Computed values

compound; space group; functional; result
HfNiGe; Pnma; PET-OMat-S (machine-learned potential); "cell volume V 184.3 Å³; number of atoms in the cell 12; volume per atom 15.36 Å³"
rhombohedral PdAuO2; R-3m; HSE12; "cell volume V (hexagonal axes) 170.7 Å³; number of formula units Z 3"
NbTaRu4; Amm2; PBEsol; "cell volume V (12 atoms) 180.7 Å³; volume per atom 15.05 Å³"
orthorhombic Nb; Cccm; GFN1-xTB (tight binding); "cell volume V (12 atoms) 237.2 Å³; volume per atom 19.77 Å³"
trigonal Ga4N3As; P3m1; GFN1-xTB (tight binding); "cell volume V 125.2 Å³; number of atoms in the cell 8"
hexagonal Rh2SbTe2; P63/mmc; r2SCAN+rVV10; cell volume V (Z = 2) 220.9 Å³
cubic Ra2YBiO6; Fm-3m; r2SCAN; cell volume V (40 atoms) 655.2 Å³
SrCaPt3Zn; R3m; PET-OMAD-S (machine-learned potential); "cell volume V (hexagonal axes) 336.8 Å³; number of atoms in the cell 18"